Simulation summary

We ran r2SCAN meta-GGA on NaTlBi2 (space group P4/mmm) and found that its volume of the conventional unit cell (4 atoms) is 120.2 Å³ and its volume per atom is 30.05 Å³. When Y10Ga3Te3 (space group P-62m) is calculated with r²SCAN+rVV10, the unit cell volume is 422.7 Å³, the number of atoms in the cell is 16 and the volume per atom is 26.42 Å³. We ran DFT (PBEsol) on Tl2FBr (space group P4/mmm) and found that its unit cell volume is 120.0 Å³ and its number of atoms in the cell is 4. We ran DFT (PBEsol) on LuVO4 (space group Cmcm) and found that its unit cell volume is 341.0 Å³ and its number of atoms in the cell is 24. When Ni15GaAl4 (space group P4/mmm) is calculated with r2SCAN meta-GGA, the cell volume is 219.8 Å³ and the number of formula units Z is 1. When B2AsSb (space group R3m) is calculated with MACE-MPA-0 (machine-learned potential), the unit cell volume (hexagonal axes) is 389.0 Å³, the number of formula units Z is 6 and the volume per atom is 16.21 Å³. We ran DFT (PBE) on Ag2MnSnSe4 (space group I-42m) and found that its volume of the conventional unit cell (Z = 2) is 440.6 Å³. When t-Se is calculated with PBE+D3(BJ), the conventional cell volume is 72.60 Å³ and the number of atoms in the cell is 3. When 4H-CdI2 is calculated with HSE06+D3, the cell volume (6 atoms) is 205.0 Å³. We ran r²SCAN+rVV10 on BeN6O14 (space group Fdd2) and found that its conventional cell volume is 1910 Å³ and its number of formula units Z is 8. When HfTi2N2 (space group Immm) is calculated with optB88-vdW, the cell volume V is 123.6 Å³ and the number of formula units Z is 2. When ordered GaAs0.75Sb0.25 (space group P-4m2) is calculated with DFT (PBEsol), the cell volume is 192.4 Å³, the number of atoms in the cell is 8 and the volume per atom is 24.05 Å³. When SnGeSiSe6 (space group Cc) is calculated with r2SCAN meta-GGA, the unit cell volume is 1031 Å³, the number of formula units Z is 4 and the volume per atom is 28.63 Å³. We ran r2SCAN meta-GGA on GdNiAs (space group P6_3/mmc) and found that its cell volume V (Z = 2) is 111.4 Å³. When AlBN2 (space group P3m1) is calculated with DFT (PBEsol), the volume of the unit cell (4 atoms) is 32.84 Å³. We ran DFT (PBEsol) on V6PdPt (space group Pm-3) and found that its conventional cell volume is 107.3 Å³ and its number of formula units Z is 1. When Al2B2N3As (space group R3m) is calculated with DFT (PBEsol), the volume of the conventional unit cell (hexagonal axes, 24 atoms) is 245.4 Å³ and the volume per atom is 10.22 Å³. When PbSi2Ge3 (space group Imm2) is calculated with DFT (PBEsol), the conventional cell volume (Z = 2) is 289.2 Å³. We ran PET-OMAD-S (machine-learned potential) on zinc-blende SnGe and found that its volume of the unit cell is 228.2 Å³ and its number of formula units Z is 4. We ran DFT (PBEsol) on Pt6TiSi2 (space group P-6) and found that its unit cell volume is 132.5 Å³, its number of formula units Z is 1 and its volume per atom is 14.72 Å³. When EuZn2Ga2 (space group P4/nmm) is calculated with DFT (PBEsol), the volume of the unit cell is 185.7 Å³ and the number of atoms in the cell is 10. When ZrNbMn2 (space group Fm-3m) is calculated with DFT (PBEsol), the unit cell volume (16 atoms) is 234.2 Å³. We ran DFT (PBEsol) on NbMoRuPt (space group F-43m) and found that its conventional cell volume (Z = 4) is 244.4 Å³ and its volume per atom is 15.28 Å³. We ran DFT-LDA on Sb2S3 (space group C2/m) and found that its unit-cell volume is 457.3 Å³ and its number of formula units Z is 4.